Simulation summary

When Al₄CdPd₅ (space group P4/mmm) is calculated with DFT-r2SCAN, the reflection dip wavelength λ_dip is 450 nm and the reflectance R(λ_dip) is 22 %.
We ran DFT-r2SCAN on Ir₅NbTi₆ (space group Immm) and found that its reflection dip wavelength λ_dip is 400 nm and its reflectance R(λ_dip) is 50 %.